{"compound": "NaNd3SiS7(10-10) slab", "space_group": "P63", "method": "DFT-r2SCAN", "surface energy per unit area [J/m^2]": 0.66}
{"compound": "Ca2TaSi6N11(111) slab", "space_group": "P4bm", "method": "DFT-r2SCAN", "surface energy per unit area [J/m^2]": 1.74}
{"compound": "Sc2Co2Si(100) slab", "space_group": "Immm", "system": "3.8 Å film", "method": "TM", "remark": "doubtful: it includes the strain energy of another functional's geometry", "surface energy per unit area [J/m^2]": 2.13}
{"compound": "Rb3BP2(11-1) slab", "space_group": "C2/c", "system": "Rb-terminated, with P beneath", "method": "r2SCAN+rVV10", "surface energy per unit area [J/m^2]": 0.29}